Computed values

Q: What does r2SCAN give for the (10-17) surface of Ba₃GeO (space group R-3, No. 148)?
A: The work function is 2.08 eV.

Q: What does r2SCAN+rVV10 give for ScBi₂ (space group I4/mmm, No. 139)?
A: The bulk modulus is 37 GPa.